Within r²SCAN+rVV10, Hf6CN in P312 (remark: doubtful: it includes the strain energy of another functional's geometry) is found to have a formation energy of -0.83 eV/atom.

Within AM05, Au5Pd in Cmmm is found to have a formation energy of -0.04 eV/atom.

Within r2SCAN, IrCu2Na3O6 in C2/m is found to have a formation energy of -1.20 eV/atom.

PdTa2Ti in P4mm was studied in r2SCAN, where its formation energy equals -0.21 eV/atom.

Mg2MnTaO6 in P21/m was studied in r²SCAN+U, where its formation energy equals -2.79 eV/atom.

V2O3F2 in C2/m was studied in r²SCAN+U+rVV10, where its formation energy equals -2.58 eV/atom.

Na2CeMnCl8 in P2/m was studied in r²SCAN+U+rVV10, where its formation energy equals -1.99 eV/atom.

Within r²SCAN+U, CaNiGe2O6 in C2/c is found to have a formation energy of -2.16 eV/atom.

Within r2SCAN, In2IrCoLa6 in I4/mmm is found to have a formation energy of -0.42 eV/atom.

Ba4Ge3O10 in C2/c was studied in r2SCAN, where its formation energy equals -2.55 eV/atom.

MgNa2Cl4 in Pbam was studied in r2SCAN, where its formation energy equals -2.12 eV/atom.

Within AM05, In2BaS2Se2 in Cccm (remark: doubtful: it includes the strain energy of another functional's geometry) is found to have a formation energy of -1.03 eV/atom.

Sc5SiTe4 in R-3m was studied in PBEsol, where its formation energy equals -1.15 eV/atom.

BeAg2SnTe4 in I-42m was studied in PBEsol, where its formation energy equals -0.11 eV/atom.

Within HSE06, Ir3Pt in P4/mmm is found to have a formation energy of 0.04 eV/atom.

Ni2Ge in P63/mmc was studied in RPA@r²SCAN, where its formation energy equals -0.23 eV/atom. Experiment gives Ni2Ge (Pnma) a formation enthalpy of -111 kJ/mol.

Within r2SCAN, Ba6Ca7H26 in C2/m is found to have a formation energy of -0.57 eV/atom.

InSc2YN4 in P4mm was studied in r2SCAN, where its formation energy equals -1.55 eV/atom.

Within HSE06, Al7Pt5 in Amm2 is found to have a formation energy of -0.87 eV/atom.

KZn3(CO3)4 in R32 was studied in r2SCAN, where its formation energy equals -1.52 eV/atom.

BaAu2GaGe in I-4m2 was studied in r2SCAN, where its formation energy equals -0.55 eV/atom.

RhMg2Si in P63/mmc was studied in r2SCAN, where its formation energy equals -0.58 eV/atom.

CuAg2PO4 in P1 was studied in BLYP (remark: doubtful: it includes the strain energy of another functional's geometry), where its formation energy equals -1.11 eV/atom.

Within r2SCAN, RhCaPN in P4/nmm is found to have a formation energy of -1.24 eV/atom.